Calculated properties

Calculations on triclinic GdIn₁₇As₆TeSe₃₅ [P1, no. 1] with r2SCAN+rVV10 yield a unit cell volume (60 atoms) of 1653 Å³ and a volume per atom of 27.55 Å³.
Calculations on La2Hg [P63/mmc] with PET-OMAD-S (machine-learned potential) (remark: doubtful: it relaxed to a cell whose proportions differ from the given one's by over 8%) yield a unit cell volume (Z = 2) of 178.7 Å³.
With GFN1-xTB (tight binding), we obtain for rhombohedral Al₄P₃As [R3m, no. 160] a unit cell volume (hexagonal axes) of 515.2 Å³, a number of formula units Z of 3 and a volume per atom of 21.47 Å³.
With SevenNet-l3i5 (machine-learned potential), we obtain for Cd2GeO4 [Pbam] a unit cell volume (14 atoms) of 169.2 Å³.
With HSE06, we obtain for hexagonal HfZrAl [P6₃/mmc, no. 194] a unit cell volume (6 atoms) of 121.2 Å³.
With MACE-MPA-0 (machine-learned potential), we obtain for MgGaVS3Se [Cm] a unit cell volume (Z = 4) of 660.7 Å³ and a volume per atom of 23.60 Å³.
Calculations on tetragonal TiAuAg [I4mm, no. 107] with MACE-MPA-0 (machine-learned potential) yield a unit cell volume (Z = 2) of 102.9 Å³.
With r2SCAN, we obtain for LiDySn [P63mc] a unit cell volume (24 atoms) of 552.2 Å³.
With r2SCAN+rVV10, we obtain for cubic NaBiTe₂ [Fd3̄m, no. 227] a unit cell volume (Z = 16) of 2056 Å³ and a volume per atom of 32.12 Å³.
With PET-OMat-S (machine-learned potential), we obtain for tetragonal Mn₂P [I4/mcm, no. 140] a unit cell volume (Z = 4) of 132.3 Å³.
Calculations on monoclinic Pt₂Cu₅ [C2/c, no. 15] with MEAM (force field) yield a unit cell volume (28 atoms) of 359.7 Å³ and a volume per atom of 12.85 Å³.
With PBEsol, we obtain for rhombohedral Ga₂AlInO₆ [R3, no. 146] a unit cell volume (hexagonal axes) of 305.9 Å³ and a number of formula units Z of 3.
Calculations on hexagonal Ca₉Te₂SeC₉ [P6̄2m, no. 189] with PBEsol yield a unit cell volume (Z = 1) of 409.0 Å³.
With r2SCAN, we obtain for orthorhombic BaSrSi [Pnma, no. 62] a unit cell volume of 433.9 Å³ and a number of formula units Z of 4.
Calculations on monoclinic PbSO₃ [P2₁/m, no. 11] with PBEsol yield a unit cell volume of 144.8 Å³ and a number of formula units Z of 2.
With r2SCAN, we obtain for alpha-CdSO₄ a unit cell volume of 146.9 Å³ and a number of formula units Z of 2.
With PBE, we obtain for tetragonal ScNi₂Si₂ [I4/mmm, no. 139] a unit cell volume (10 atoms) of 140.1 Å³ and a volume per atom of 14.01 Å³.
With HSE06, we obtain for tetragonal NbMo₄Pt₂Al [P4̄m2, no. 115] a unit cell volume (Z = 1) of 123.7 Å³.
Calculations on tetragonal Ti₄PtLi [P4/mmm, no. 123] with PET-OMat-S (machine-learned potential) yield a unit cell volume (Z = 1) of 101.6 Å³.
Calculations on tetragonal LaBiAl₂O₆ [I4̄2m, no. 121] with MACE-MPA-0 (machine-learned potential) yield a unit cell volume of 223.7 Å³ and a number of formula units Z of 2.
Calculations on Fe2O3 [Cmc21] with HSE06 yield a unit cell volume (Z = 4) of 317.4 Å³.
Calculations on MgZn3O4 [Pm-3m] with SevenNet-l3i5 (machine-learned potential) yield a unit cell volume of 80.68 Å³ and a number of formula units Z of 1.
Calculations on MoSi2-type Ti₂Zn [I4/mmm, no. 139] with PBEsol yield a unit cell volume (6 atoms) of 93.99 Å³.
With r2SCAN+rVV10, we obtain for hexagonal RhIn₆Sb₂ [P6̄2m, no. 189] a unit cell volume of 219.4 Å³, a number of atoms in the cell of 9 and a volume per atom of 24.38 Å³.
Calculations on monoclinic ZrTiSi₄ [P2/c, no. 13] with r2SCAN yield a unit cell volume of 184.1 Å³ and a number of formula units Z of 2.
Calculations on orthorhombic Ba₇Rh₂Bi [Cmc2₁, no. 36] with r2SCAN+rVV10 yield a unit cell volume of 1641 Å³, a number of formula units Z of 4 and a volume per atom of 41.02 Å³.
Calculations on GaSb with PBEsol yield a unit cell volume (8 atoms) of 228.4 Å³.
With PBE, we obtain for orthorhombic HfSiO₄ [Cmmm, no. 65] a unit cell volume (Z = 2) of 125.0 Å³ and a volume per atom of 10.42 Å³.
With r2SCAN+U, we obtain for monoclinic LiCr(CO₃)(SO₄) [P2₁, no. 4] a unit cell volume of 301.0 Å³ and a number of formula units Z of 2.
With EAM (force field), we obtain for tetragonal Ti₂AlCu [P4/mmm, no. 123] (remark: doubtful: it relaxed to a cell whose proportions differ from the given one's by over 8%) a unit cell volume of 64.22 Å³ and a number of atoms in the cell of 4.
With LDA, we obtain for tetragonal Cs₃TaO₈ [I4̄2m, no. 121] a unit cell volume of 415.9 Å³ and a number of formula units Z of 2.
Calculations on skutterudite LaOs₄P₁₂ with r2SCAN yield a unit cell volume of 533.5 Å³ and a number of formula units Z of 2.